Computed values

Compound; Space group; System; Functional; Remark; Result
HT-TiPtGe; Pnma; (001) in-plane biaxial strain of -2.25%; DFT (PBEsol); -; V/N 14.9 Å^3/atom
glassy As35Te60Se5 (at.%); -; -; r2SCAN+rVV10; "a learned potential made the glass; this method failed its lab check; its conductivities tend to be low"; "kAF (T = 300 K) 0.132 W/(m K); 300 K thermal diffusivity 0.109 mm²/s"
KGdSiS4; P21; -; r2SCAN+rVV10; -; "electron effective mass for density of states calculations 32 m_e; conduction band effective density of states Nc at room temperature 4.6e+21 per cm³; gap to the next-higher conduction band in the same spin channel 0.01 eV; effective hole mass 1.3 m_e; density of states effective mass of holes 4.2 m_e; effective density of states in the valence band at room temperature 2.2e+20 per cm³"
Ti5Sn3; P63/mcm; calculated at 300 K; DFT (r2SCAN); -; "Λ_median of heat-carrying phonons 24 nm; median phonon group velocity (heat-carrying modes) 2.2 km/s; median lifetime of the phonons responsible for heat conduction 10 ps"
BaAgCoF6; P1; -; r2SCAN+U; -; "modulus of elasticity in shear 20.4 GPa; Young's modulus E 52.5 GPa; transverse contraction ratio 0.29; density 5.61 g cm⁻³; bulk modulus B 38.7 GPa; elastic anisotropy index Aᵁ 0.62"
3R-AgAlO2; -; -; mTASK; -; computed smallest valence-to-conduction band gap at the same k-point 3.947 eV
Li2O; Fm-3m; Na_Li defect; r2SCAN with HSE06 band edges; -; 300 K emission peak width (FWHM) for capture of a CBM electron by the +1 charge state 0.69 eV
Cu2MgSiSe4; Pmn21; Si on Mg's site, in the growth that favours it most; r2SCAN with HSE06 band edges; -; "E_form at the VBM (q = +2) 0.58 eV; E_form at the VBM (q = +1) 1.18 eV; E_form at the VBM (q = 0) 1.99 eV; E_form at the VBM (q = -1) 3.82 eV; E_form at the VBM (q = -2) 6.11 eV"